Computed values

| Crystal | Symmetry | Method | Nearest-neighbour bond length d(Se–O) [Å] | Nearest-neighbour bond length d(Ca–O) [Å] |
|---|---|---|---|---|
| CaSeO<sub>4</sub> | P2<sub>1</sub>/c, monoclinic | r²SCAN | 1.62 | 2.30 |